{"compound": "amorphous C61B24N15 at 3.048 g/cm³", "method": "r2SCAN+rVV10", "remark": "a learned potential made the glass", "Young's modulus [GPa]": 598, "average number of nearest neighbors per atom": 3.73, "average bond length [Å]": 1.535, "formation energy E_f [eV per atom]": 0.228, "pressure (p) [GPa]": 14}
{"compound": "a-SiC (atomic ratio Si:C = 56:44, 2.342 g/cc)", "method": "r2SCAN+rVV10", "remark": "a learned potential made the glass", "Young's modulus [GPa]": 165.761, "average bond length [Å]": 1.981, "formation energy E_f [eV per atom]": 0.328, "pressure (p) [GPa]": -8.343}